Simulation summary

1. CuNd2RbS4 in #63: r2SCAN meta-GGA electron density of states mass 0.84 m_e, effective density of conduction states at 300 K 1.9e+19 per cm³, distance to the next conduction band 0.00 eV, hole mass 1.9 m_e, hole density of states mass 2.2 m_e, effective density of valence states at 300 K 8.1e+19 per cm³
2. Pd4LaCaSi4 in #123: r2SCAN meta-GGA width of hyperbolic range 0.00 eV, mean interband ε2 from 800 to 2500 nm 32
3. SrCu3O4 in Pm-3n: r2SCAN meta-GGA energy above hull 69 meV/atom, cohesive energy 4.39 eV/atom, density 6.24 g/cm³
4. Nb2Mg3O8 in #64, N_O, 8f (0, 0.0, 0.24), growth conditions giving the lowest defect formation energy: r2SCAN with HSE06 band edges formation energy with Fermi level in mid gap 2.20 eV